Task: estimate the DFT-HSE06 result for rhombohedral C2O6Rb2Sr [R-3m].
Answer: computed band gap E_g 5.95 eV

Task: estimate the DFT-HSE06 result for monoclinic N6Pa5Pu [C2/m].
Answer: computed band gap E_g 0.00 eV

Task: estimate the DFT-HSE06 result for trigonal AgAs2CdLa [P3m1].
Answer: computed band gap E_g 1.04 eV

Q: What does DFT-HSE06 give for tetragonal AuNiSn [I4/mmm] (+1.5% uniaxial strain along [100])?
A: The computed band gap E_g is 0.00 eV.